Within r2SCAN+rVV10 shifted to the HSE06 gap, KI₂ (space group I4/mmm) is found to have a refractive index for 589 nm light polarised normal to the c axis of 1.84 and a refractive index for 589 nm light polarised parallel to the c-axis of 7.73.
V₃TiO₈ (space group Cc) was studied in r2SCAN+U, where its energy above the convex hull equals 23 meV/atom and its density ρ equals 3.92 g/cm^3.
the rock-salt MgO(100)/cubic LuNiSb(100) interface, coincidence cell 3 was studied in r2SCAN+rVV10 with HSE06 band edges, where its valence band offset of the film with respect to the substrate equals -4.23 eV and its conduction band offset of the film with respect to the substrate equals 2.12 eV.
C₂₅H₂₅BrO₅ (space group P1) was studied in r2SCAN+rVV10, where its elastic stiffness C11 equals 13.8 GPa, its elastic stiffness C12 equals 6.9 GPa, its elastic stiffness C13 equals 7.4 GPa, its elastic stiffness C22 equals 28.3 GPa, its elastic stiffness C23 equals 8.2 GPa and its elastic stiffness C33 equals 14.2 GPa.